DFT (r2SCAN) run on La2Si3O9 (space group P63/m) finished: bulk modulus K = 60 GPa
DFT (r2SCAN) run on trigonal Y₃RuCu₂ (space group P-3m1, No. 164) finished: bulk modulus K = 88 GPa